Simulation summary

Task: estimate the r2SCAN + spin-orbit coupling result for valence-band holes in rhombohedral SbAsTeSe2 [R3m] (remark: The undoped crystal's own electrons and holes change the coefficient by 10 μV/K or more up to 10¹⁹ per cm³ at 600 K and up to 10²⁰ at 900 K, and the second set's often at heavier doping and lower temperature too. Those values hang on the gap, and on giving electrons and holes the same relaxation time. r2SCAN usually makes a gap too narrow. HSE06 gives these bands a gap of 0.32 eV).
Answer: highest power factor over relaxation time (300 K) 23 ×10¹⁰ W/(m K² s) and highest power factor over relaxation time (600 K) 52 ×10¹⁰ W/(m K² s)

Q: What does r2SCAN shifted to the HSE06 gap give for monoclinic BaAlH4I [C2/m]?
A: The refractive index at 589 nm (at 17° from a) is 1.92, the refractive index at 589 nm (along b) is 1.93 and the refractive index at 589 nm (at 18° from c) is 1.94.

Task: estimate the r2SCAN meta-GGA result for orthorhombic Cu3Au3Al2 [Immm].
Answer: mean Bader charge (Cu) 0.00 e, mean Bader charge (Au) -1.26 e and mean Bader charge (Al) 1.89 e

Q: What does r2SCAN meta-GGA give for trigonal BaTiPoO6 [P-31c]?
A: The energy above hull is 57 meV/atom, the cohesive energy is 5.08 eV/atom, the density is 5.66 g/cm³ and the formation energy with spin-orbit coupling is -2.123 eV/atom.